Task: estimate the r2SCAN+rVV10 result for EuCdBi2 in I4/mmm, No. 139.
Answer: electronic DOS at the Fermi energy 0.42 per eV per atom

Q: What does r2SCAN+rVV10 give for C4H14CoN2O6P2 in C2/c, No. 15?
A: The C 2p orbital occupancy per atom is 2.7, the occupied C 2p band centre relative to the VBM is -6.82 eV, the P 3p orbital occupancy per atom is 1.5, the occupied P 3p band centre relative to the VBM is -7.00 eV, the O 2p orbital occupancy per atom is 5.1 and the occupied O 2p band centre relative to the VBM is -4.40 eV.